Computed values

vdW-DF-cx predicts that ScSI in Pmmn has a unit-cell volume (6 atoms) of 172.9 Å³ and a volume per atom of 28.82 Å³.
PET-OMAD-S (machine-learned potential) gives Mo5B2Si in I4/mcm, #140 a cell volume V of 396.6 Å³, a number of atoms in the cell of 32 and a volume per atom of 12.39 Å³.
MACE-MPA-0 (machine-learned potential) gives Fe3Co2Ni7 in Pmmm, #47 a volume of the conventional unit cell of 134.4 Å³, a number of atoms in the cell of 12 and a volume per atom of 11.20 Å³.
Stillinger-Weber (force field) gives Cd7S4Se3 in R3m a conventional cell volume (hexagonal axes) of 1093 Å³ and a number of atoms in the cell of 42.